According to PBEsol, Ru4CoNi5 (P2/m) has a net magnetization of 0.40 Bohr magnetons per atom. At the HSE06+D3 level, Y2Te3 (Immm) shows a net magnetization of 0.00 Bohr magnetons per atom. According to r²SCAN, RbHf2Zr3N6 (P-6m2) has a net magnetization of 0.00 Bohr magnetons per atom. According to r²SCAN, Ag4Ce3Ge4 (Immm) has a net magnetization of 0.00 Bohr magnetons per atom. According to r2SCAN+rVV10, SrLi2SiTe2Se2 (Fmm2) has a net magnetization of 0.00 Bohr magnetons per atom. At the r²SCAN level, InTi6Sb (Amm2) shows a net magnetization of 0.00 Bohr magnetons per atom. According to r2SCAN+rVV10, wolframite-type MoNiO4 (-3% isotropic strain within the (001) plane) (remark: not the ground state) has a net magnetization of 0.33 Bohr magnetons per atom. At the r2SCAN+U level, W2VTlO8 (P-3m1) shows a net magnetization of 0.00 Bohr magnetons per atom. At the r2SCAN+U level, Cu2Co3MnO8 (P4332) shows a net magnetization of 0.14 Bohr magnetons per atom. According to r²SCAN, RuPuAsH2 (Cmcm) has a net magnetization of 1.05 Bohr magnetons per atom. At the r2SCAN+U+rVV10 level, VTl2Cl3F (Immm) shows a net magnetization of 0.00 Bohr magnetons per atom. At the r²SCAN level, SiO (I4/mcm) shows a net magnetization of 0.00 Bohr magnetons per atom. According to r²SCAN, GaCrRh2 (P4/mmm) has a net magnetization of 0.00 Bohr magnetons per atom. At the r2SCAN+U level, WTiO4 (P2/m) shows a net magnetization of 0.00 Bohr magnetons per atom. According to HSE06, Ir3Ag2Co2 (Cm) (ε_biax = +1.6% in the (001) plane, all other strains zero) (remark: doubtful: the cell isn't fully relaxed) has a net magnetization of 0.82 Bohr magnetons per atom. At the r2SCAN+rVV10 level, CrLuBa3S6 (R-3c) shows a net magnetization of 0.00 Bohr magnetons per atom.